compound & symmetry & case & method & remark & result & experimental value \\
\hline
scheelite LaNbO$_{4}$ & - & +3% [001] uniaxial strain & PET-OMat-S (machine-learned potential) & - & E$_{strain}$ 4.505 meV/atom; longitudinal stress in uniaxial tension (+) or compression (−) 3.244 GPa & - \\
Rb$_{3}$Sc$_{2}$F$_{9}$ & R$\bar{3}$c & - & r2SCAN shifted to the HSE06 gap & - & photon energy hν at the 1 per micron onset of direct absorption 9.31 eV; calculated energy difference ΔE (absorption onset minus band gap) 0.18 eV; photon energy hν at the 10 per micron onset of direct absorption 9.47 eV; α at 589 nm (direct transitions only) 0.00 per μm; ideal solar cell efficiency η (thickness L = 0.5 μm, direct absorption) 0.0 % & - \\
KPdSb$_{2}$ & R3m & - & r2SCAN+rVV10 & - & DOS at the Fermi level 0.27 per eV per atom & - \\
Cu$_{2}$ZnSiS$_{3}$Te & P1 & - & PET-OMat-S (machine-learned potential) & - & transverse elastic wave velocity in the polycrystal 2.619 km s⁻¹; θ$_{D}$ from elastic constants 319.1 K & - \\
Sr$_{4}$Te$_{3}$ & R$\bar{3}$m & - & r2SCAN & - & volume per atom 41.5 Å3/atom & - \\
In2O3 & C2/m & - & r2SCAN & - & effective mass of electrons 0.16 m_e & In2O3 (Ia-3): electron mass = 0.3 m_e (crystalline) \\
Fm-3m NaBr(100) on P63mc InN(11-20) & - & - & r2SCAN+rVV10 & - & work of separation W$_{sep}$ 1.00 J m⁻²; shortest interatomic distance across the interface 2.35 Å; dipole potential step across the interface -0.965 eV & - \\
RbCaCl3 & P4/mbm & - & PBEsol & - & volume per atom 29.2 Å3/atom & - \\
La$_{3}$Y$_{2}$In & P$\bar{1}$ & - & r2SCAN & - & 24 component of the elastic stiffness tensor in Voigt notation -0.5 GPa; 25 component of the elastic stiffness tensor in Voigt notation 1.4 GPa; 26 component of the elastic stiffness tensor in Voigt notation -3.5 GPa; 34 component of the elastic stiffness tensor in Voigt notation -3.2 GPa; 35 component of the elastic stiffness tensor in Voigt notation 0.1 GPa; 36 component of the elastic stiffness tensor in Voigt notation 1.7 GPa & - \\
Cs$_{2}$Rb$_{3}$Br$_{5}$ & C2/m & Rb-site Ba, Wyckoff position 2a (0, 0, 0) & HSE06 & - & transition level ε(+/0) measured from the VBM 4.99 eV; transition level ε(+/0) measured down from the CBM 0.21 eV & - \\
Sc5Si3 & P63/mcm & dilute Ga solute & r2SCAN & it replaces Si; with a chemical potential of -2.16 eV for the replaced atom & dissolution energy from the elemental solute -1.60 eV & - \\
LaYRhPd & F$\bar{4}$3m & - & r2SCAN & - & Drude plasma energy ħΩ_p 5.24 eV; Fermi velocity v$_{F}$ (rms) 6.74 ×10⁵ m/s; bulk resistivity × electron mean free path 12.2 ×10⁻¹⁶ Ω m² & - \\
Au$_{8}$Zn$_{2}$Si & Immm & - & r2SCAN & - & interband ε$_{2}$ at 0.5 eV 87; interband ε$_{2}$ at 0.75 eV 54; interband ε$_{2}$ at 1 eV 29; interband ε$_{2}$ at 1.25 eV 24; interband ε$_{2}$ at 1.5 eV 22; interband ε$_{2}$ at 2 eV 12 & - \\
Pd$_{5}$Ag$_{7}$ & C2/m & - & r2SCAN & - & average Bader volume of Pd 16.6 Å3; average Bader volume of Ag 15.9 Å3 & - \\
C10H12Ag2N2O6S8 & P21/c & - & r2SCAN+rVV10 shifted to the HSE06 gap & - & n (E ∥ b, λ = 589 nm) 1.90; principal refractive index at 589 nm (axis inclined 46° to c) 2.11; 589 nm refractive index along an indicatrix axis inclined at 42° to a 2.25 & - \\
kalsilite (KAlSiO$_{4}$) & P6$_{3}$ & - & r2SCAN with spin–orbit coupling & - & spin-orbit-induced spin splitting in the valence band 12 meV; spin splitting Δ$_{CB}$ 0.00 meV & - \\